Calculated properties

When SrCu2Zn [Pmmn] is calculated with DFT-r2SCAN, the reflectance (450 nm) is 60 %, the reflectance (550 nm) is 70 %, the reflectance (633 nm) is 74 % and the reflectance (650 nm) is 74 %.